CoNiCu4Al4 (space group Cm)
functional: DFT (PBEsol)
volume of the unit cell (20 atoms): 258.6 Å³

CsPbBiI6 (space group P312)
functional: r²SCAN+rVV10
unit cell volume: 455.2 Å³
number of atoms in the cell: 9

InAl5N6 (space group Cm)
functional: DFT (PBEsol)
cell volume V: 269.5 Å³
number of formula units Z: 2

Hf2ZrNi4Ge2Si2 (space group Immm)
functional: PET-OMat-S (machine-learned potential)
unit cell volume (Z = 2): 320.0 Å³
volume per atom: 14.54 Å³

Y2SeH4 (space group R-3m)
functional: MACE-MPA-0 (machine-learned potential)
unit cell volume (hexagonal axes, Z = 3): 266.8 Å³

TlAgMgHgS4 (space group I-4)
functional: r2SCAN meta-GGA
unit cell volume: 399.5 Å³
number of atoms in the cell: 16

Cs3LaLu2S6 (space group C2/m)
functional: DFT (PBEsol)
unit-cell volume: 679.2 Å³
number of formula units Z: 2

thortveitite-type Mg2As2O7 (space group C2/m)
functional: DFT (PBE)
unit cell volume: 270.4 Å³
number of formula units Z: 2

TaIr2Co (space group Amm2)
functional: HSE06 hybrid DFT
conventional cell volume (16 atoms): 221.4 Å³

double perovskite Y2CoMnO6
functional: r²SCAN+U+rVV10
cell volume V (Z = 2): 217.8 Å³

Ti4W5 (space group P-3m1)
functional: HSE06 hybrid DFT
cell volume V (Z = 1): 143.9 Å³

V3Ta2NbC6 (space group P-3m1)
functional: PET-OMAD-S (machine-learned potential)
volume of the unit cell (12 atoms): 118.7 Å³

half-Heusler HoPtSb
functional: r2SCAN meta-GGA
unit-cell volume (Z = 4): 280.8 Å³

ErBiW2O9 (space group Pnma)
functional: r2SCAN meta-GGA
unit cell volume: 706.2 Å³
number of atoms in the cell: 52

Sr4Se3O (space group Pm-3m)
functional: WC
conventional cell volume (8 atoms): 217.6 Å³

AcIr3B2 (space group P6/mmm)
functional: r2SCAN meta-GGA
unit cell volume (Z = 1): 86.34 Å³